Sr2CuZn4Ge3 in P-4m2; r2SCAN; Re(ε) at 633 nm: 8.1; imaginary permittivity ε″ at 633 nm: 19
Mg5Al7O16 in P2/m; r2SCAN; phonon free energy at 50 K: 82 meV per atom; phonon free energy at 100 K: 82 meV per atom; phonon free energy at 200 K: 78 meV per atom; phonon free energy at 298 K: 68 meV per atom; phonon free energy at 600 K: 5 meV per atom; phonon free energy at 1000 K: -132 meV per atom
Ba₃RhAu in P2₁/m, #11; r2SCAN; interband imaginary permittivity ε″ at 3 eV: 7.6; interband imaginary permittivity ε″ at 5 eV: 3.3
Rb₃LaSm₂Te₆ in C2/m, #12; r²SCAN+rVV10; formation energy from the elements: -1.69 eV/atom
W₃Te₂Se₄ in P3m1, #156; r²SCAN+rVV10 shifted to the HSE06 gap; ordinary index n_o at 589 nm (E ⊥ c): 4.52; refractive index for 589 nm light polarised parallel to the c-axis: 3.38
P₂Se in P2₁/m, #11; r²SCAN+rVV10; shear elastic modulus: 28.1 GPa; Young modulus: 65.2 GPa; ν: 0.16; mass density: 3.67 g cm⁻³; bulk modulus of elasticity: 24.9 GPa; universal anisotropy: 2.7
MoNi3 on β-Ga2O3(100); r2SCAN; interfacial energy γ: 2.22 J m⁻²
Ca₆Zn₅Ge in Cmmm, #65; r2SCAN; absorption cross section per unit volume of a small sphere in water from 400 to 700 nm: 31 μm²/μm³; absorption cross section per unit volume of a small sphere in water from 700 to 1350 nm: 6.0 μm²/μm³